## CuInSe2 (101)/CdGeAs2 (101) heterostructure, coincidence cell 2
r2SCAN+rVV10 results
remark: this method missed its lab check
valence-band offset (film minus the substrate): -0.26 eV
conduction-band offset (film minus the substrate): -0.37 eV

## Al5PAs2Sb2 (I-4m2), on the lattice of Ga5PAs2Sb2
PET-OMAD-S+D3(BJ) (machine-learned potential) results
C44: 43.43 GPa
Hill-averaged Poisson ratio: 0.312
vL (polycrystal): 5.370 km/s
polycrystalline shear wave velocity: 2.808 km/s
Debye temperature from elastic wave velocities: 326.4 K

## amorphous Ti62Hf30Ta8 oxide
r2SCAN+rVV10 results
remark: a learned potential made the glass
mass density: 5.966 g/cm3
Young's modulus of elasticity: 120.469 GPa
average cation coordination: 5.877
mean bond length: 1.996 Å
formation energy per atom: -3.384 eV atom⁻¹

## Ti2NiGa3 (Pmm2)
r2SCAN results
modulus of rigidity (G): 76.5 GPa
Young's modulus of elasticity: 193 GPa
Poisson ratio: 0.26
ρ: 6.90 g/cm3
bulk modulus B: 135 GPa
AU: 0.07

## BiCrSnO6 (P42nm), 119Sn Mössbauer spectrum
r2SCAN results
Sn isomer shift relative to CaSnO3 or SnO2: 0.10 mm/s
Sn quadrupole splitting: 0.50 mm/s
principal EFG component Vzz at the Sn site: -5.27 ×10²¹ V/m²
EFG asymmetry parameter η at the Sn site: 0.94

## BaAg2AsS4 (I222)
r2SCAN+rVV10 results
principal EFG component Vzz at the As site: 1.20 ×10²¹ V/m²
EFG asymmetry parameter η at the As site: 0.70
absolute value of eQV_zz/h at the arsenic nucleus: 9.04 MHz
highest pure quadrupole resonance frequency of arsenic: 4.87 MHz
principal EFG component Vzz at the S site: 13.8 ×10²¹ V/m²
EFG asymmetry parameter η at the S site: 0.68

## YAg2GaS4 (P1), missing S atom, 1a (0.35, 0.31, 0.65), allowed μi giving the lowest defect ΔHf
r2SCAN with HSE06 band edges results
remark: further charges may be stable
defect formation energy at the valence band maximum (q = +2): 0.12 eV
defect formation energy at the valence band maximum (q = 0): 2.20 eV

## ScNbIr2Bi2 (Pmn2_1)
r2SCAN results
B0: 141 GPa

## VMn2Rh (P4/mmm)
r2SCAN results
absolute value of eQV_zz/h at the manganese nucleus: 17.1 MHz
highest pure quadrupole resonance frequency of manganese: 4.66 MHz
principal EFG component Vzz at the Rh site: 3.86 ×10²¹ V/m²
EFG asymmetry parameter η at the Rh site: 0.00

## Ga2HfO3 (Cmcm)
r2SCAN results
theoretical bandgap energy: 0.16 eV

## Ag2BiCl6 (P4_2/mnm)
r2SCAN+rVV10 results
N(EF) including spin-orbit coupling: 0.50 per eV per atom

## CrAl8 (I4/mmm)
r2SCAN results
magnetic moment: 0.34 μB per atom

## TiCoP (Pnma)
r2SCAN+SOC results
remark: The undoped crystal's own electrons and holes change the coefficient by 10 μV/K or more up to 10²¹ per cm³ at 300 K, up to 10²¹ at 600 K and up to 10²¹ at 900 K, and the second set's often at heavier doping and lower temperature too. Those values, of which some even have their sign reversed, hang on the overlap, and on giving electrons and holes the same relaxation time. r2SCAN can close a real gap. HSE06 gives these bands no gap
undoped electrical conductivity over relaxation time along the a axis at 300 K: 17 ×10¹⁸ per Ω m s
undoped electrical conductivity over relaxation time along the a axis at 600 K: 19 ×10¹⁸ per Ω m s
undoped electrical conductivity over relaxation time along the a axis at 900 K: 23 ×10¹⁸ per Ω m s
σbb/τ at zero doping and T = 300 K: 26 ×10¹⁸ per Ω m s
σbb/τ at zero doping and T = 600 K: 37 ×10¹⁸ per Ω m s
σbb/τ at zero doping and T = 900 K: 48 ×10¹⁸ per Ω m s

## MgGa2SiN4 (I-42m), -3% biaxial strain parallel to (001)
r2SCAN results
remark: without LO-TO splitting
highest phonon wavenumber at q = 0 (without LO–TO splitting): 827 1/cm

## MgRh4Zn2Sn (R-3m)
r2SCAN results
modulus of rigidity (G): 82.1 GPa
Young's modulus of elasticity: 213 GPa
Poisson ratio: 0.30
ρ: 9.85 g/cm3
bulk modulus B: 173 GPa
AU: 0.22

## Y4Zr3O12 (P-1), Al incorporated on the Zr sublattice, 1a (0, 0, 0), allowed μi giving the lowest defect ΔHf
r2SCAN with HSE06 band edges results
remark: further charges may be stable
formation energy with the Fermi level at midgap: 0.72 eV

## LiBeN2H5F4 (Pna2_1), S incorporated on the F sublattice, 4a site at (0.2, 0.89, 0.8)
r2SCAN with HSE06 band edges results
(+1/−1) thermodynamic transition level above the valence band edge: 3.11 eV
(+1/−1) thermodynamic transition level below the conduction band edge: 4.42 eV

## Hf2TiAlC (P4/mmm)
r2SCAN results
n(Hf 5d) per atom summed over filled states: 3.1
mean energy of the filled hafnium 5d states measured from the Fermi level: -2.71 eV
n(Ti 3d) per atom summed over filled states: 2.8
mean energy of the filled titanium 3d states measured from the Fermi level: -2.05 eV
n(Al 3p) per atom summed over filled states: 2.5
mean energy of the filled aluminum 3p states measured from the Fermi level: -2.60 eV

## CoNiGa2 (P4/mmm)
r2SCAN+SOC results
spin part of the magnetisation: 0.29 T

## tetragonal WO3 (P4/nmm), hole carriers
HSE06+SOC results
thermoelectric power (TEP) at 600 K with doping of 1e+18 per cubic centimetre: 717 μV/K
thermoelectric power (TEP) at 600 K with doping of 1e+19 per cubic centimetre: 518 μV/K
thermoelectric power (TEP) at 600 K with doping of 1e+20 per cubic centimetre: 320 μV/K
thermoelectric power (TEP) at 600 K with doping of 1e+21 per cubic centimetre: 126 μV/K

## DyCo2B2 (I4/mmm)
r2SCAN results
real part ε1 of the complex permittivity for 633 nm light: 2.9
dielectric loss factor ε″ at 633 nm wavelength: 16

## ordered MgGa0.5Al0.5 (C2/m)
r2SCAN results
real part ε1 of the complex permittivity for 633 nm light: -24
dielectric loss factor ε″ at 633 nm wavelength: 33

## FeSn2 (I4/mcm)
r2SCAN+SOC results
orbital contribution to the Fe magnetic moment with spins oriented along the c axis: 0.077 μB

## CsAg2I2Cl (Cmcm)
r2SCAN+rVV10 results
dNN(Ag–Cl): 2.73 Å
dNN(Ag–I): 2.78 Å
dNN(Cs–Cl): 3.79 Å